DFT results

Calculations on Hf₂Te₇ in P2₁/m, #11 with r2SCAN+D4 yield a unit cell volume (Z = 2) of 592.9 Å³.

Calculations on Sc₂Pt₂Al in Immm, #71 with r2SCAN meta-GGA yield a unit cell volume (10 atoms) of 182.2 Å³ and a volume per atom of 18.22 Å³.

With PET-MAD-S 1.6 (machine-learned potential), we obtain for Ta5Pd in Cmmm a volume of the conventional unit cell (Z = 2) of 209.6 Å³.

Calculations on tetragonal calcium wolframate with r2SCAN+U yield a unit-cell volume (Z = 4) of 311.8 Å³ and a volume per atom of 12.99 Å³.

With r2SCAN+rVV10, we obtain for SrZnBr₄ in P4̄2₁c, #114 a cell volume of 360.6 Å³ and a number of formula units Z of 2.

Calculations on Cr₅Ge₃ in I4/mcm, #140 with AM05 yield a cell volume of 391.4 Å³ and a number of formula units Z of 4.

With DFT (PBE), we obtain for fluorite-type PtSn₂ a cell volume (Z = 4) of 286.8 Å³.

Calculations on Ta2RuOs in Fm-3m with r2SCAN+rVV10 yield a unit-cell volume (16 atoms) of 252.6 Å³ and a volume per atom of 15.79 Å³.

With r2SCAN meta-GGA, we obtain for TlFeBr2F in I4/mmm a unit cell volume of 1414 Å³, a number of formula units Z of 8 and a volume per atom of 35.35 Å³.

With r2SCAN meta-GGA, we obtain for SnBiSbTe₄ in C2/m, #12 a unit cell volume (28 atoms) of 914.1 Å³.

With r2SCAN+rVV10, we obtain for CuPt-ordered In₂SbAs a cell volume V (hexagonal axes, 12 atoms) of 376.3 Å³.

Calculations on Lu₅Pt₂In₄ in Pbam, #55 with r2SCAN meta-GGA yield a unit cell volume (22 atoms) of 504.0 Å³.

Calculations on Ca2LaSiN in P4/mmm with r2SCAN meta-GGA yield a unit-cell volume (5 atoms) of 115.1 Å³.

Calculations on Pb2Si in Imm2 with DFT (PBEsol) yield a conventional cell volume (12 atoms) of 406.7 Å³.

Calculations on La₂GaAl₂Sn in Amm2, #38 with HSE06 hybrid DFT yield a conventional cell volume of 307.0 Å³ and a number of formula units Z of 2.

With DFT (PBEsol), we obtain for Li₄YbAs₂ in R3̄m, #166 a cell volume (hexagonal axes, Z = 3) of 356.8 Å³ and a volume per atom of 16.99 Å³.

With r2SCAN meta-GGA, we obtain for Hf₁₅ZrC₈N₈ in P1, #1 a conventional cell volume (32 atoms) of 386.9 Å³.

Calculations on NbSn₂S₆ in P3̄1m, #162 with r2SCAN+rVV10 yield a unit cell volume of 203.0 Å³ and a number of formula units Z of 1.

Calculations on Mg₄ZnSe₅ in R3̄m, #166 with DFT (PBEsol) yield a unit cell volume (hexagonal axes) of 595.0 Å³ and a number of formula units Z of 3.

Calculations on KScHf3N5 in R3m with r2SCAN meta-GGA yield a unit cell volume (hexagonal axes, Z = 3) of 386.1 Å³.

Calculations on double perovskite Ba₂ScSbO₆ with r2SCAN meta-GGA yield a unit cell volume of 555.6 Å³ and a number of atoms in the cell of 40.

With r2SCAN meta-GGA, we obtain for tellurium in P4/mmm, #123 a unit cell volume of 32.41 Å³ and a number of atoms in the cell of 1.

Calculations on CdZnSe₂ in P4̄m2, #115 with PBE+D3(BJ) yield a conventional cell volume (4 atoms) of 101.4 Å³.

With r2SCAN meta-GGA, we obtain for LuHfN in P4/nmm, #129 a unit-cell volume of 99.12 Å³ and a number of formula units Z of 2.

Calculations on La₂ThO₄F₂ in P3̄m1, #164 with r2SCAN meta-GGA yield a unit cell volume of 139.5 Å³, a number of atoms in the cell of 9 and a volume per atom of 15.50 Å³.

Calculations on Bi₇Al₁₆NbSe₃₂ in I4, #79 with r2SCAN meta-GGA yield a unit cell volume (112 atoms) of 3107 Å³.

With r2SCAN+rVV10, we obtain for PSeCl9 in Ima2 a unit-cell volume of 2277 Å³ and a number of atoms in the cell of 88.

With DFT (PBEsol), we obtain for TaMoFe₄ in P3̄m1, #164 (remark: doubtful) a unit cell volume (Z = 2) of 144.4 Å³ and a volume per atom of 12.03 Å³.

With r2SCAN meta-GGA, we obtain for LiY in Fd-3m a cell volume V (Z = 8) of 421.1 Å³.

Calculations on K₃W₄O₁₃ in I4/mmm, #139 with r2SCAN meta-GGA yield a unit cell volume of 512.4 Å³ and a number of formula units Z of 2.

Calculations on PtCrO₂ in R3̄m, #166 with DFT (PBE) (remark: not the ground state) yield a cell volume (hexagonal axes, 12 atoms) of 137.7 Å³.

Calculations on Sr₂CoAuP in P4/mmm, #123 with DFT (PBEsol) yield a unit cell volume of 132.2 Å³ and a number of formula units Z of 1.